Simulation summary

r²SCAN predicts that PtCuIn4 [P4/mmm] has a wavelength of the reflectance dip of 550 nm and a reflectance R(λ_dip) of 60 %.